First-principles data

formula, space group, functional, result
MgTe (magnesium telluride), "F-43m, cubic", AFQMC, unit cell volume (8 atoms) 266.9 Å³
Cd2Ta2O7 (cadmium pyrotantalate), "Fd-3m, cubic", GGA-PBEsol, cell volume (Z = 8) 1123 Å³; volume per atom 12.76 Å³
Tm2Sn2O7 (thulium stannate), "Fd-3m, cubic", r2SCAN meta-GGA, unit cell volume (88 atoms) 1092 Å³; volume per atom 12.41 Å³
intermetallic Hf2Ni, "I4/mcm, tetragonal", PET-OMat-S (machine-learned potential), cell volume V (Z = 4) 214.1 Å³
Al2Mo3O12 (aluminum molybdate), "Pbcn, orthorhombic", r2SCAN meta-GGA, volume of the unit cell 1036 Å³; number of atoms in the cell 68; volume per atom 15.23 Å³
PtNi5Si3, Amm2, GGA-PBEsol, unit cell volume 208.0 Å³; number of formula units Z 2
Cs2SeF6, Fm-3m, r2SCAN meta-GGA, cell volume 755.3 Å³; number of formula units Z 4
intermetallic Ni5Be3, "P4/mmm, tetragonal", GGA-PBEsol, cell volume 72.24 Å³; number of formula units Z 1; volume per atom 9.030 Å³
praseodymium zinc germanide (Pr2Zn6Ge3), "P-62m, hexagonal", r2SCAN meta-GGA, unit cell volume (11 atoms) 206.5 Å³
intermetallic Co6Ni, "R-3, rhombohedral", r2SCAN meta-GGA, unit cell volume (hexagonal axes) 225.3 Å³; number of atoms in the cell 21; volume per atom 10.73 Å³
W3TeS5, Cmc21, r²SCAN+rVV10, unit cell volume 704.2 Å³; number of atoms in the cell 36; volume per atom 19.56 Å³
ScRhPt2, P4/mmm, HISS, unit cell volume (4 atoms) 60.57 Å³
Cd3HgSTe3, "Pm, monoclinic", Stillinger-Weber (force field), conventional cell volume (8 atoms) 251.5 Å³; volume per atom 31.44 Å³
Se, C2/m, PW91, cell volume V (6 atoms) 139.5 Å³
alpha-magnesium sulfate, -, r²SCAN+U+rVV10, unit cell volume (Z = 4) 260.2 Å³
Ag2HgPbS2Te2, "Aem2, orthorhombic", r2SCAN meta-GGA, unit cell volume (Z = 4) 953.5 Å³
LiNiSbO4, "P4_122, tetragonal", HSE06 hybrid DFT, volume of the unit cell (Z = 4) 311.4 Å³
lithium tin tungsten sulfide (Li6SnWS8), "P-42m, tetragonal", RPBE, unit-cell volume (16 atoms) 483.1 Å³
Cd6Se3STe2, C2, HSE06 hybrid DFT, volume of the conventional unit cell 728.7 Å³; number of formula units Z 2
barium lanthanum tantalum oxide (Ba2LaTaO6), "C2/m, monoclinic", GGA-PBEsol, volume of the unit cell (Z = 2) 316.9 Å³
ZnMn2GeN4, "I-42m, tetragonal", r2SCAN meta-GGA, unit cell volume (Z = 2) 185.8 Å³
cobalt nickel germanide (CoNiGe), "P6_3/mmc, hexagonal", r2SCAN meta-GGA, volume of the unit cell (Z = 2) 69.78 Å³; volume per atom 11.63 Å³
silver copper vanadium fluoride (Ag8CuV7F48), "C2/m, monoclinic", r2SCAN meta-GGA, cell volume (Z = 2) 1891 Å³
Sb3Ga3P2As4, "Cm, monoclinic", GGA-PBE, volume of the unit cell (24 atoms) 600.9 Å³; volume per atom 25.04 Å³